Within r²SCAN+U, the lithium cobalt bromide Li2CoBr4 [P2/m] is found to have a mean Bader effective charge QB of Li of 0.91 e, a mean Bader effective charge QB of Co of 1.14 e and a mean Bader effective charge QB of Br of -0.74 e. SrIr4Zn8 intermetallic [I4/mmm] was studied in r²SCAN, where its mean Bader effective charge QB of Sr equals 1.36 e, its mean Bader effective charge QB of Ir equals -1.00 e and its mean Bader effective charge QB of Zn equals 0.33 e. Within r²SCAN, Hf2V2GeSi [P4mm] is found to have a mean Bader effective charge QB of Hf of 1.31 e, a mean Bader effective charge QB of V of 0.56 e, a mean Bader effective charge QB of Ge of -1.84 e and a mean Bader effective charge QB of Si of -1.90 e. Within r²SCAN, Sc2Rh4GaAl intermetallic [P4/mmm] is found to have a mean Bader effective charge QB of Sc of 1.57 e, a mean Bader effective charge QB of Rh of -1.28 e, a mean Bader effective charge QB of Ga of 0.32 e and a mean Bader effective charge QB of Al of 1.66 e. the calcium scandium aluminum sulfide Ca2ScAlS5 [Cmc21] was studied in r²SCAN, where its mean Bader effective charge QB of Ca equals 1.55 e, its mean Bader effective charge QB of Sc equals 1.87 e, its mean Bader effective charge QB of Al equals 2.35 e and its mean Bader effective charge QB of S equals -1.47 e. Ba2AgUO6 [C2/m] was studied in r²SCAN, where its mean Bader effective charge QB of Ag equals 0.98 e, its mean Bader effective charge QB of Ba equals 1.61 e, its mean Bader effective charge QB of U equals 2.89 e and its mean Bader effective charge QB of O equals -1.18 e. Within r²SCAN, SnZnCu2Se3S [P1] is found to have a mean Bader effective charge QB of Cu of 0.45 e, a mean Bader effective charge QB of Zn of 0.84 e, a mean Bader effective charge QB of Sn of 1.29 e, a mean Bader effective charge QB of Se of -0.72 e and a mean Bader effective charge QB of S of -0.88 e. Within r²SCAN+rVV10, CoSCl [Pmmn] is found to have a mean Bader effective charge QB of Co of 0.90 e, a mean Bader effective charge QB of S of -0.44 e and a mean Bader effective charge QB of Cl of -0.46 e. Within r²SCAN, Sc4PdGa3 intermetallic [P4/mmm] is found to have a mean Bader effective charge QB of Sc of 1.45 e, a mean Bader effective charge QB of Pd of -1.68 e and a mean Bader effective charge QB of Ga of -1.37 e. Al2Gd6SiS14 [P3] was studied in r²SCAN, where its mean Bader effective charge QB of Gd equals 1.97 e, its mean Bader effective charge QB of Al equals 2.35 e, its mean Bader effective charge QB of Si equals 2.72 e and its mean Bader effective charge QB of S equals -1.37 e. the potassium lutetium chromium oxide KLuCr2O8 [P-3m1] was studied in r²SCAN, where its mean Bader effective charge QB of K equals 0.90 e, its mean Bader effective charge QB of Lu equals 2.31 e, its mean Bader effective charge QB of Cr equals 2.22 e and its mean Bader effective charge QB of O equals -0.96 e. Within r²SCAN+rVV10, TlGa2Cl8 [C2/m] is found to have a mean Bader effective charge QB of Tl of 1.06 e, a mean Bader effective charge QB of Ga of 1.64 e and a mean Bader effective charge QB of Cl of -0.54 e. Within r²SCAN, SrLiB9O15 [R3c] is found to have a mean Bader effective charge QB of Li of 0.92 e, a mean Bader effective charge QB of Sr of 1.76 e, a mean Bader effective charge QB of B of 2.43 e and a mean Bader effective charge QB of O of -1.64 e. Tl5YTe4 [C2/m] was studied in r²SCAN+rVV10, where its mean Bader effective charge QB of Tl equals 0.39 e, its mean Bader effective charge QB of Y equals 1.86 e and its mean Bader effective charge QB of Te equals -0.96 e. Within r²SCAN, Cu2SnS3 [Fdd2] is found to have a mean Bader effective charge QB of Cu of 0.54 e, a mean Bader effective charge QB of Sn of 1.47 e and a mean Bader effective charge QB of S of -0.85 e. Cs2BaPa2O7 [I4/mmm] was studied in r²SCAN, where its mean Bader effective charge QB of Cs equals 0.84 e, its mean Bader effective charge QB of Ba equals 1.61 e, its mean Bader effective charge QB of Pa equals 2.91 e and its mean Bader effective charge QB of O equals -1.30 e.